formula, symmetry, system, method, frequency below which phonons contribute 50% of κ_L [cm⁻¹], frequency below which phonons contribute 90% of κ_L [cm⁻¹]
tetragonal Ge2Hf3, P4/mbm, at 600 K, r2SCAN meta-GGA, 60, 108
sillenite-type Bi12O20V, -, at 300 K, r2SCAN+U, 27, 187